Simulation summary

[PBE+U] Cr7PbO12 in No. 148 (remark: another spin order may be lower): net magnetic moment = 20.0 μB/formula unit
[r²SCAN+rVV10] Tl3InU2Se6 in No. 12: magnetic moment = 0.00 μB per formula unit
[DFT (r2SCAN)] KScO2 in No. 194: net moment per formula unit = 0.00 μB
[MS-B86bl] Na3HoCl6 in P21/c (remark: other calculations of this phase find no net moment): magnetic moment = 4.0 μB per formula unit